First-principles data

formula; space group; theory; remark; result
tetragonal SrMg2Ga2N4; P4/m, no. 83; hybrid DFT (HSE06); -; "conventional cell volume 230.0 Å³; number of atoms in the cell 18"
orthorhombic Li2Ta2P3Cl3; Amm2, no. 38; PET-OMat-S (machine-learned potential); -; "conventional cell volume 372.3 Å³; number of atoms in the cell 20; volume per atom 18.61 Å³"
orthorhombic ZnHg3Te4; Amm2, no. 38; Stillinger-Weber (force field); -; "conventional cell volume 516.6 Å³; number of atoms in the cell 16; volume per atom 32.29 Å³"
triclinic Ba2SiSb4; P-1, no. 2; DFT (r2SCAN); -; conventional cell volume (Z = 2) 483.4 Å³
tetragonal TiAu4; I4/m, no. 87; r2SCAN+rVV10+SOC; -; "conventional cell volume 165.7 Å³; number of formula units Z 2; volume per atom 16.57 Å³"
orthorhombic MgNiCoO4; Imma, no. 74; r2SCAN+U; -; conventional cell volume (28 atoms) 271.3 Å³
tetragonal Lu2FeS4; I41/amd, no. 141; DFT (r2SCAN); -; "conventional cell volume (28 atoms) 628.9 Å³; volume per atom 22.46 Å³"
tetragonal K4Ca4AsP3; I4mm, no. 107; DFT (PBEsol); -; "conventional cell volume 743.2 Å³; number of formula units Z 2"
trigonal MoAs2Te2; P3m1, no. 156; r2SCAN+rVV10; -; "conventional cell volume 129.2 Å³; number of atoms in the cell 5"
tetragonal CaBe2Ge2; P4/nmm, no. 129; DFT (PBEsol); -; "conventional cell volume 156.6 Å³; number of formula units Z 2"
Cu4Ge; P4/nbm; r2SCAN+SOC; -; "conventional cell volume 133.5 Å³; number of formula units Z 2"
orthorhombic Ag5Au3Sn; Imm2, no. 44; PET-OMAD-S (machine-learned potential); -; "conventional cell volume 312.5 Å³; number of formula units Z 2"
rhombohedral BiGaO3; R3c, no. 161; DFT (r2SCAN); -; conventional cell volume (hexagonal axes, Z = 6) 363.9 Å³
rhombohedral AgGaTe2; R3m, no. 160; DFT (PBEsol); -; conventional cell volume (hexagonal axes, Z = 3) 364.9 Å³
Ta2RuPtSn2; P-4m2; DFT (r2SCAN); -; "conventional cell volume 119.1 Å³; number of atoms in the cell 6"
Cu5Hg2Al; I4/mmm; vdW-DF2; doubtful: it relaxed to a cell whose proportions differ from the given one's by over 8%; conventional cell volume (Z = 2) 247.3 Å³